First-principles data

strained cells' stresses (r²SCAN) predicts that Cu3Hg2Ga3Si4Te16 (P-4) (temperature: 600, bands: hse06, carriers: electrons, doping: 19) has a longitudinal modulus, as AMSET was given it of 57 GPa. strained cells' stresses (r²SCAN+rVV10) gives GaGe₂SbTe₆ (P3̄1c) a longitudinal modulus, as AMSET was given it of 48 GPa. strained cells' stresses (r²SCAN) gives LuAgMgTe3 (R3m) a longitudinal modulus, as AMSET was given it of 63 GPa. strained cells' stresses (r²SCAN) gives CaLa₂C₆ (P2₁/c) (temperature: 900, bands: hse06, carriers: electrons, doping: 19) a longitudinal modulus, as AMSET was given it of 138 GPa. strained cells' stresses (r²SCAN+rVV10) gives CuCd₂AlSe₂S₂ (Cm) a longitudinal modulus, as AMSET was given it of 67 GPa. strained cells' stresses (r²SCAN+rVV10) predicts that Cd₃Te₂Se (Cc) (temperature: 600, carriers: holes, doping: 19) has a longitudinal modulus, as AMSET was given it of 65 GPa. strained cells' stresses (r²SCAN) predicts that chalcopyrite NaPN2 (I-42d) has a longitudinal modulus, as AMSET was given it of 266 GPa.